{"formula": "MgFe2PaO6", "sg": "R3", "xc": "r2SCAN+U", "Fe–O nearest-neighbor distance [Å]": 1.98, "Mg–O nearest-neighbor distance [Å]": 2.11, "Pa–O nearest-neighbor distance [Å]": 2.15}
{"formula": "Zr3P(130)", "sg": "P4_2/n", "xc": "r²SCAN", "surface energy [J/m²]": 1.94}
{"formula": "Hf2ZrIrCu2Al3", "sg": "Amm2", "xc": "r²SCAN", "Hf-site V_zz [×10²¹ V/m²]": -12.4, "modulus of the hafnium nuclear quadrupole coupling e²Qq/h [MHz]": 1010, "maximum hafnium nuclear quadrupole resonance (NQR) frequency [MHz]": 215, "Zr-site V_zz [×10²¹ V/m²]": -5.22, "quadrupole asymmetry parameter for zirconium": 0.02}
{"formula": "Zr3NiRhIrAl3", "sg": "P-6", "xc": "r²SCAN", "number of 4d electrons per zirconium atom in filled states": 3.0, "normalized first moment of the occupied Zr 4d projected density of states about E_F [eV]": -2.63, "number of 3d electrons per nickel atom in filled states": 8.9, "normalized first moment of the occupied Ni 3d projected density of states about E_F [eV]": -2.29, "number of 4d electrons per rhodium atom in filled states": 8.3, "normalized first moment of the occupied Rh 4d projected density of states about E_F [eV]": -3.07}
{"formula": "Cs3AmSb2O6", "sg": "P-3m1", "xc": "r²SCAN", "m_h (∥ ab) [m₀]": 8.7, "c-axis hole effective mass [m₀]": 50}
{"formula": "Sr3Ti2O5F4", "sg": "I4/mmm", "xc": "r²SCAN", "CBM effective mass [m₀]": 0.65}
{"formula": "Sr2CaAs2", "sg": "P-3m1", "xc": "r2SCAN+rVV10", "band gap pressure coefficient [meV/GPa]": -69.0, "computed volumetric deformation potential of the energy gap [eV]": 2.77, "computed direct band gap deformation potential ∂E_g,dir/∂ln V [eV]": -1.57, "inverse volume compressibility [GPa]": 40.1}
{"formula": "FeRhSe2", "sg": "P-4m2", "xc": "r2SCAN+rVV10", "Fe-site V_zz [×10²¹ V/m²]": 0.66, "quadrupole asymmetry parameter for iron": 0.30, "Rh-site V_zz [×10²¹ V/m²]": 5.90, "quadrupole asymmetry parameter for rhodium": 0.12, "Se-site V_zz [×10²¹ V/m²]": 15.0, "quadrupole asymmetry parameter for selenium": 0.11}
{"formula": "Sr2Sc2O5", "sg": "C2/m", "case": "neutral O monovacancy (V_O), Wyckoff 4i, x = 0.15, y = 0, z = 0.55, oxygen-rich growth", "xc": "r²SCAN", "remark": "Another defect let the crystal relax to a form that is 4 meV per atom lower, so the crystal is unstable at 0 K, and these numbers are for the undistorted form", "unrelaxed E_form [eV]": 6.80, "change in net magnetisation [Bohr magnetons]": 0.0}
{"formula": "GdBiO3", "sg": "R-3", "xc": "r²SCAN", "pressure dependence ∂ν_i/∂P of the highest-frequency vibration [cm-1/GPa]": 1.4, "Grüneisen parameter of the highest-frequency mode": 0.16, "lowest Grüneisen parameter among modes from 50 cm-1 upward": 0.05, "K_0 [GPa]": 66}
{"formula": "BaPdIn4", "sg": "Pmma", "xc": "r²SCAN", "real dielectric function ε_1(633 nm)": -8.3, "optical dielectric constant (imaginary part, 633 nm)": 26}
{"formula": "Ca3AsN", "sg": "Pnma", "case": "N monovacancy (V_N)", "xc": "r2SCAN with HSE06 band edges", "remark": "further charges may be stable", "(+2/+1) thermodynamic transition level above the valence band edge [eV]": 0.90, "(+2/+1) thermodynamic transition level below the conduction band edge [eV]": 0.80, "(+1/0) thermodynamic transition level above the valence band edge [eV]": 1.69, "(+1/0) thermodynamic transition level below the conduction band edge [eV]": 0.01}